{"formula": "HfTa2Ga4", "sg": "I4/mmm", "xc": "r2SCAN", "shear modulus [GPa]": 87.5, "Young's modulus (Y) [GPa]": 221, "Poisson ratio (ν)": 0.26, "crystal density [g cm⁻³]": 11.6, "bulk modulus [GPa]": 155, "universal elastic anisotropy (AU)": 0.51}
{"formula": "Ba4Hf3O10", "sg": "I4/mmm", "xc": "GW (G0W0@r2SCAN)", "calculated direct band gap [eV]": 5.87, "quasi-particle pole strength at the valence band top": 0.77, "Z factor at the conduction band edge": 0.85, "calculated Eg^SOC [eV]": 5.72, "calculated min. direct gap (incl. SOC) [eV]": 5.78}
{"formula": "low-temperature monoclinic barium bismuth oxide", "sg": "P2_1/c", "case": "F_O defect, lattice site 4e (0.31, 0.01, 0.24), growth environment where the defect forms most readily", "xc": "r2SCAN with HSE06 band edges", "remark": "further charges may be stable", "E_f(q = +1, EF = E_VBM) [eV]": 0.36}
{"formula": "MnPd2Au", "sg": "P4/mmm", "xc": "r2SCAN", "a [angstrom]": 4.006, "lattice parameter c [angstrom]": 3.855}
{"formula": "Rb3La2NpSe6", "sg": "C2/m", "xc": "r2SCAN+rVV10", "mean Bader charge on rubidium atoms [e]": 0.79, "mean Bader charge on lanthanum atoms [e]": 1.85, "mean Bader charge on neptunium atoms [e]": 1.82, "mean Bader charge on selenium atoms [e]": -1.31}
{"formula": "Ag2InGaTe2Se2", "sg": "C2", "xc": "r2SCAN+rVV10", "calculated VBM–CBM gap [eV]": 0.7}
{"formula": "Ti5Si2As", "sg": "I4/mcm", "xc": "r2SCAN", "real part of the dielectric function at 633 nm": 4.4, "optical dielectric constant (imaginary part, 633 nm)": 17}
{"formula": "AgCuCdSiTe4", "sg": "I-4", "case": "interstitial H, in the growth that favours it most", "xc": "r2SCAN+rVV10 with HSE06 band edges", "E_f(q = +1, EF = E_VBM) [eV]": 1.26, "E_f(q = -1, EF = E_VBM) [eV]": 2.16}
{"formula": "tetragonal copper manganese arsenide", "sg": "P4/nmm", "case": "(100) facet, terminated by half a plane of MnCuAs over MnCuAs", "xc": "r2SCAN", "displacement of surface manganese atoms away from the middle of the slab [angstrom]": -0.48, "displacement of surface copper atoms away from the middle of the slab [angstrom]": -0.45, "displacement of surface arsenic atoms away from the middle of the slab [angstrom]": -0.05}
{"formula": "BaY2WTe6", "sg": "P-3m1", "xc": "r2SCAN", "remark": "the magnetic order is undecided", "largest site-resolved magnetic moment [Bohr magnetons]": 1.53, "saturation magnetisation μ_0M_s [T]": 0.07, "magnitude of the spin polarisation P at the Fermi energy [%]": 36, "magnetic energy difference ΔE = E_other − EFM (lowest-energy other order) [meV per magnetic atom]": 0.0}
{"formula": "Pd3PtAs8", "sg": "R-3", "xc": "r2SCAN", "bulk modulus K [GPa]": 129}
{"formula": "platinum (Pt)", "case": "Sn_Pt defect, 1 of 27 replaced", "xc": "HSE06", "remark": "doubtful: it includes the strain energy of another functional's geometry", "substitution energy E_sub [eV]": -2.1}
{"formula": "BaLa5S6", "sg": "C2/m", "xc": "r2SCAN+rVV10", "band center ε_3p − EF of occupied S states [eV]": -4.50}
{"formula": "SrHgF4", "sg": "P4/mmm", "xc": "r2SCAN", "volume [Å3/atom]": 15}
{"formula": "MnTeSe4", "sg": "C2/m", "case": "T/K = 300", "xc": "r2SCAN+rVV10", "remark": "metallic, and in good metals electrons carry most of the heat; the lattice part leaves out scattering by electrons, so may be too high", "lattice thermal conductivity along the a axis [W/mK]": 2.4, "κ_lat (b axis) [W/mK]": 8.0, "c-axis phonon thermal conductivity kph [W/mK]": 6.7}
{"formula": "K2Mg2AsSb", "sg": "P4mm", "xc": "r2SCAN+SOC", "electron effective mass [m_e]": 0.20}
{"formula": "hydrazinium cadmium sulfate (Cd(N2H5)2(SO4)2)", "sg": "P-1", "xc": "r2SCAN+rVV10", "electron effective mass along a direction 20° from [110] [m_e]": 0.60, "electron mass 7° off the c-axis [m_e]": 0.70, "electron effective mass along a direction 16° from [1−10] [m_e]": 1.6}
{"formula": "Cu2GaAlO4", "sg": "P-3m1", "case": "at 8 GPa", "xc": "PBEsol", "lowest optical phonon frequency at Γ (imaginary shown as negative) [cm⁻¹]": 55.06, "mean phonon thermal conductivity κph at a temperature of 300 K [W/mK]": 46.98, "phonon thermal conductivity perpendicular to the c-axis at 300 K [W/mK]": 41.93, "lattice contribution to the c-axis thermal conductivity at 300 K [W/mK]": 57.10, "isotopically pure lattice thermal conductivity κ_pure at 300 K, averaged over x, y and z [W/mK]": 47.83}
{"formula": "Co6AlGe", "sg": "P4/mmm", "xc": "r2SCAN", "bulk modulus K [GPa]": 196}
{"formula": "BaSrMgAs2", "sg": "Cmc2_1", "case": "T/K = 300", "xc": "r2SCAN+rVV10", "median mean free path of heat-carrying phonons [nm]": 28, "median heat-carrier speed [km/s]": 2.0, "median relaxation time of heat-carrying phonons [ps]": 13}
{"formula": "BaCu4TiO(PO4)4", "sg": "P4212", "case": "at 300 K", "xc": "r2SCAN", "lattice thermal conductivity (kL) [W/mK]": 2.7, "isotopically pure lattice thermal conductivity [W/mK]": 2.7, "phonon thermal conductivity for a grain size of 100 nm [W/mK]": 2.2, "lattice thermal diffusivity αL [mm²/s]": 1.2, "isochoric heat capacity Cv [MJ/(m³ K)]": 2.29, "heat-capacity-weighted mean anharmonic linewidth relative to frequency (%)": 1.5}
{"formula": "BiGa3(BO3)4", "sg": "R32", "xc": "HSE06", "calculated VBM–CBM gap [eV]": 5.4}
{"formula": "CaRuSn4", "sg": "I4/mcm", "xc": "r2SCAN", "calculated Eg^SOC [eV]": 0.00}
{"formula": "TbIG (TbIG)", "xc": "r2SCAN+D4", "remark": "4f moments left out", "spin magnetic moment μS on the iron atom [Bohr magnetons]": 3.83}